Computed values

Task: estimate the r²SCAN+rVV10 result for glassy Si:H (32 at.% H, ρ = 1.885 g/cm³) (remark: a learned potential made the glass).
Answer: Young's modulus 59.754 GPa, mean coordination 4.000, mean bond length 2.351 Å, formation energy 0.199 eV/atom and pressure 0.124 GPa